Calculated properties

According to r2SCAN+U, Bi5V2O12 (C2, no. 5) has a calculated least direct gap of 1.50 eV.